Computed values

Rh4Ir4Pt (I4/mmm) / r2SCAN / shear modulus 185 GPa / Young's modulus 467 GPa / Poisson ratio 0.26 / density 18 g/cm³ / hydrostatic bulk modulus 324 GPa / universal anisotropy index 0.20
Ca2AgAl6 (C2/m, No. 12) / r2SCAN / shear modulus 37.5 GPa / Young's modulus 94.4 GPa / Poisson ratio 0.26 / density 3.19 g/cm³ / hydrostatic bulk modulus 64.7 GPa / universal anisotropy index 0.29
Ba2BiCu3O6 (P4/mmm, No. 123) / r2SCAN / shear modulus 43.4 GPa / Young's modulus 114 GPa / Poisson ratio 0.31 / density 7.06 g/cm³ / hydrostatic bulk modulus 94.1 GPa / universal anisotropy index 1.2
V5Se4 (C2/m, No. 12) / r2SCAN / shear modulus 41.8 GPa / Young's modulus 102 GPa / Poisson ratio 0.22 / density 5.73 g/cm³ / hydrostatic bulk modulus 60.2 GPa / universal anisotropy index 0.77
ZnInGeAs3 (Cm, No. 8) / r²SCAN+rVV10 / shear modulus 36.4 GPa / Young's modulus 92.3 GPa / Poisson ratio 0.27 / density 5.47 g/cm³ / hydrostatic bulk modulus 66.7 GPa / universal anisotropy index 0.59
Mg2TiO3 (P-3m1, No. 164) / r²SCAN+U / shear modulus 124 GPa / Young's modulus 296 GPa
NiPtS2Br2 (P-3m1, No. 164) / r²SCAN+rVV10 / shear modulus 23 GPa / Young's modulus 57 GPa
Fe3RuB16 (P2/m, No. 10) / r2SCAN / shear modulus 190 GPa / Young's modulus 464 GPa
NbON (Pca21) / r2SCAN / shear modulus 111 GPa / Young's modulus 287 GPa
PdCu3Zn4 (I4/mmm, No. 139) / r2SCAN / shear modulus 43.0 GPa / Young's modulus 117 GPa / Poisson ratio 0.36 / density 9.00 g/cm³ / hydrostatic bulk modulus 140 GPa / universal anisotropy index 5.9
Be2GeSiAs4 (I-4, No. 82) / r²SCAN+rVV10 / shear modulus 61 GPa / Young's modulus 147 GPa
Fe2SeS (P4mm, No. 99) / r²SCAN+rVV10 / shear modulus 20.6 GPa / Young's modulus 50.5 GPa / Poisson ratio 0.23 / density 4.71 g/cm³ / hydrostatic bulk modulus 25.5 GPa / universal anisotropy index 2.2
VZn3Ga3 (R-3m) / r2SCAN / shear modulus 64.1 GPa / Young's modulus 160 GPa / Poisson ratio 0.25 / density 6.96 g/cm³ / hydrostatic bulk modulus 105 GPa / universal anisotropy index 0.35
L10 TiIr / r2SCAN / shear modulus 90.4 GPa / Young's modulus 242 GPa / Poisson ratio 0.34 / density 13.4 g/cm³ / hydrostatic bulk modulus 246 GPa / universal anisotropy index 0.28
Sc3BSb (Pm-3m, No. 221) / r2SCAN / shear modulus 72.8 GPa / Young's modulus 171 GPa / Poisson ratio 0.18 / density 4.48 g/cm³ / hydrostatic bulk modulus 87.7 GPa / universal anisotropy index 0.14
Zr6SiAs2 (P-62m, No. 189) / r2SCAN / shear modulus 75.5 GPa / Young's modulus 190 GPa / Poisson ratio 0.26 / density 6.74 g/cm³ / hydrostatic bulk modulus 133 GPa / universal anisotropy index 0.05
Ta3Mn2GaN (Fd-3m, No. 227) / r2SCAN / shear modulus 134 GPa / Young's modulus 326 GPa
half-Heusler LiCdP (F-43m) / r2SCAN / shear modulus 40 GPa / Young's modulus 98 GPa
CoGa4Al (I4/mcm, No. 140) / r2SCAN / shear modulus 42 GPa / Young's modulus 110 GPa
scheelite scandium vanadate / r2SCAN / shear modulus 52 GPa / Young's modulus 142 GPa
Zr2AuGa3 (Cm, No. 8) / r2SCAN / shear modulus 57.6 GPa / Young's modulus 150 GPa / Poisson ratio 0.31 / density 9.12 g/cm³ / hydrostatic bulk modulus 128 GPa / universal anisotropy index 1.2
YNi5Si3 (Pnma, No. 62) / r2SCAN / shear modulus 75.5 GPa / Young's modulus 198 GPa / Poisson ratio 0.31 / density 6.73 g/cm³ / hydrostatic bulk modulus 178 GPa / universal anisotropy index 0.48
LaSnSbO6 (P312) / r2SCAN / shear modulus 58 GPa / Young's modulus 153 GPa
Y2FeNiAl4 (Amm2, No. 38) / r2SCAN / shear modulus 53.6 GPa / Young's modulus 134 GPa / Poisson ratio 0.25 / density 4.59 g/cm³ / hydrostatic bulk modulus 88.6 GPa / universal anisotropy index 0.60